First-principles data

As3Rh4Sn (Imm2) / r²SCAN / conventional cell volume: 263.5 Å³ / number of formula units Z: 2
BiS4Sb3Te2 (Cm) / r²SCAN+D3(BJ) / conventional cell volume (Z = 2): 550.1 Å³
LuO7ScSi2 (C2) / MACE-MPA-0 (machine-learned potential) / conventional cell volume (22 atoms): 269.8 Å³
Rh6Sc5Ta (Cmmm) / r²SCAN / conventional cell volume (24 atoms): 396.5 Å³